Within r2SCAN meta-GGA, Cu2SiSe3 [Cmc21] is found to have a volume of the unit cell of 496.9 Å³ and a number of formula units Z of 4.